Calculated properties

Task: estimate the r2SCAN result for a neutral O-site vacancy in orthorhombic InAcO3 (space group #62) (O-rich).
Answer: energy of formation 5.02 eV

Task: estimate the r2SCAN result for a neutral Ti vacancy in Ti2GeSi (space group P21/m) (site 2e at 0.36 0.25 0.69, Ti-rich).
Answer: energy of formation 2.76 eV